K₂O₇Pb₂Ti₂ (P3̄, trigonal) by DFT (r2SCAN) -> effective mass of conduction electrons within the a–b plane 0.68 m_0, electron effective mass along [001] 0.85 m_0
Sn₂Sr₅Te₂ (Cmce, orthorhombic) by r2SCAN+rVV10 -> electron effective mass along [001] 0.65 m_0, electron effective mass along the b axis 0.77 m_0, electron effective mass along the a axis 2.8 m_0
RbAgPaTe3 (P21/m) by r2SCAN+rVV10 -> electron effective mass along the b axis 13 m_0, electron effective mass in a direction tilted 4 degrees from the a axis 21 m_0
NaAgAl2Te4 (I-4) by r2SCAN+rVV10 -> effective mass of conduction electrons within the a–b plane 0.18 m_0, electron effective mass along [001] 0.22 m_0
Ho3SbO3 (C2/m) by DFT (r2SCAN) -> effective mass of electrons in the [101] direction 1.7 m_0, electron effective mass along the b axis 2.8 m_0, electron effective mass m_e* at 6° to [101̄] 12 m_0
CsRbTl2Br8 (I-4) by r2SCAN+rVV10 -> effective mass of conduction electrons within the a–b plane 0.66 m_0, electron effective mass along [001] 0.84 m_0
YbAgO2 (R-3m) by DFT (r2SCAN) -> effective mass of conduction electrons within the a–b plane 9.4 m_0
Se₅Sm₂U (Pnma, orthorhombic) by r2SCAN+rVV10 -> electron effective mass along the b axis 0.98 m_0, electron effective mass along the a axis 1.7 m_0, electron effective mass along [001] 2.3 m_0
NaBaVF6 (P312) by r2SCAN+U -> electron effective mass along [001] 39 m_0
Ag₂MnS₄Si (I4̄2m, tetragonal) by DFT (r2SCAN) -> effective mass of conduction electrons within the a–b plane 0.44 m_0, electron effective mass along [001] 0.58 m_0
MgS₄ScV (Imma, orthorhombic) by DFT (r2SCAN) -> electron effective mass along [001] 0.95 m_0, electron effective mass along the a axis 1.2 m_0, electron effective mass along the b axis 1.5 m_0
LiYMo3O8 (P3m1) by r2SCAN+U -> effective mass of conduction electrons within the a–b plane 5.3 m_0, electron effective mass along [001] 13 m_0